First-principles data

At the SevenNet-0 (machine-learned potential) level, lanthanum nickel arsenide (La2NiAs) (Pnma) shows a bulk modulus B_0 of 58 GPa.
At the r2SCAN+U level, cobalt monoxide (C222_1) shows a magnetization of 0.00 T and an energy of the lowest non-ferromagnetic order relative to the ferromagnetic state of -53.8 meV per magnetic atom.
According to HSE06, Cr2Ta2C3 (C2/m) has a formation energy of -0.18 eV atom⁻¹.
At the HSE06 level, lanthanum platinum nitride (La2PtN2) (I4/mmm) shows a calculated minimum direct band gap of 0.18 eV and a calculated SOC-corrected band gap of 0.00 eV.
According to r2SCAN+rVV10 shifted to the HSE06 gap, sodium bismuth telluride (Na5BiTe4) (Immm) has a long-wavelength refractive index of 2.69, an ε_inf of 7.24, a n at 589 nm of 3.39, a birefringence in the long-wavelength limit of 0.135, a birefringence Δn at 589 nm of 0.381 and a direct-transition absorption onset at α = 1 × 10⁴ cm⁻¹ of 1.99 eV.
According to r2SCAN, AlAs on (001) GaAs with Se substitution for As at the interface (2D concentration of 0.78×10¹⁴ atoms per cm²) has a dopant energy at the interface relative to that in bulk GaAs of -0.07 eV and a dopant energy at the interface relative to that in bulk AlAs of 0.04 eV.
At the r2SCAN level, lanthanum yttrium magnesium oxide (LaY2MgO) (P4/mmm) shows a formation energy of -1.28 eV atom⁻¹.
At the r2SCAN+rVV10 with HSE06 band edges level, F-43m AlSb(110) on F-43m GaSb(110) shows a valence band step from GaSb to AlSb of -0.49 eV. Experimentally, the interface of GaSb with AlSb has a valence band offset of 0.4 eV (GaSb's edge is the higher, superlattice).